Computed values

monoclinic B$_6$As$_5$Sb (Pm)
functional: GFN1-xTB (tight binding)
unit cell volume: 162.9 Å³
number of formula units Z: 1

orthorhombic Al$_3$GaPAsSb$_2$ (Amm2)
functional: DFT (r2SCAN)
unit cell volume: 404.5 Å³
number of atoms in the cell: 16

rhombohedral RbLa(CO$_3$)$_2$ (R$\bar{3}$m)
functional: DFT (r2SCAN)
unit cell volume (hexagonal axes, Z = 3): 489.0 Å³

trigonal Nb$_3$Al$_2$Mo$_4$ (P$\bar{3}$m1)
functional: hybrid DFT (HSE06)
unit cell volume: 145.8 Å³
number of formula units Z: 1

rhombohedral CdTe (R3m)
functional: MS-B86bl
unit cell volume (hexagonal axes, Z = 12): 854.2 Å³

monoclinic Ag$_2$ZnSnSeTe$_3$ (Cm)
functional: DFT (PBEsol)
unit cell volume (16 atoms): 475.8 Å³

trigonal Ge$_2$SbGaSe$_5$ (P3m1)
functional: DFT-LDA
unit cell volume: 197.2 Å³
number of atoms in the cell: 9

ScCo6Ge6 (P6/mmm)
functional: PET-OMat-S (machine-learned potential)
unit cell volume: 172.0 Å³
number of formula units Z: 1

tetragonal IrNi$_5$Cu$_4$ (P4/mmm)
functional: DFT (PBEsol)
unit cell volume (Z = 1): 111.8 Å³
volume per atom: 11.18 Å³

B1 SrSe
functional: DFT (r2SCAN)
unit cell volume: 247.1 Å³
number of atoms in the cell: 8

WRe47 (P-62m)
functional: DFT (r2SCAN)
unit cell volume: 707.5 Å³
number of formula units Z: 1

cubic MnFe$_3$C (Pm$\bar{3}$m)
functional: DFT (r2SCAN)
unit cell volume: 57.25 Å³
number of atoms in the cell: 5